DFT results

Crystal & Space group & Theory & Result \\
\hline
B2 RhAl & - & rSCAN & volume of the unit cell (2 atoms) 26.64 Å³; volume per atom 13.32 Å³ \\
Ta$_{2}$WGa$_{2}$ & P4/mbm & DFT-r2SCAN & volume of the unit cell 158.9 Å³; number of atoms in the cell 10; volume per atom 15.89 Å³ \\
ZnCoF$_{4}$ & Cmmm & PBEsol+U & volume of the unit cell 134.6 Å³; number of formula units Z 2 \\
NaSbSe$_{2}$ & R$\bar{3}$m & DFT-PBEsol & volume of the unit cell (hexagonal axes) 304.5 Å³; number of atoms in the cell 12 \\
Rb$_{3}$SrCa$_{2}$Bi$_{3}$ & Pmmn & DFT-PBE & volume of the unit cell 819.2 Å³; number of atoms in the cell 18; volume per atom 45.51 Å³ \\
TaV$_{5}$W$_{2}$ & I4/mmm & rMS-RPBEl & volume of the unit cell (Z = 2) 232.5 Å³ \\
CuAuZn4 & C2/m & DFT-r2SCAN & volume of the unit cell 168.5 Å³; number of atoms in the cell 12 \\
ZrTa2WC4 & R3m & MACE-MPA-0 (machine-learned potential) & volume of the unit cell (hexagonal axes, Z = 3) 272.8 Å³ \\